Calculations on Si on Al's site next to a vacancy of Al in theta-Al2O3 in C2/m with HSE06 (remark: the host may rearrange around Si_Al–v_Al(-1)) yield a complex binding energy for Si_Al^+1 + V_Al^-2 -> (Si_Al–V_Al)^-1 (isolated defects minus complex) of 1.04 eV.
Calculations on Sb_Ge–Sb_Ge in rutile germanium dioxide in P4_2/mnm with PBE0 yield a complex binding energy for Sb_Ge^+1 + Sb_Ge^+1 -> (Sb_Ge–Sb_Ge)^+2 (isolated defects minus complex) of -0.41 eV.
Calculations on F on O's site next to Si on Ga's site in beta-Ga2O3 in C2/m with r2SCAN yield a complex binding energy for F_O^+1 + Si_Ga^+1 -> (F_O–Si_Ga)^+2 (isolated defects minus complex) of -0.75 eV.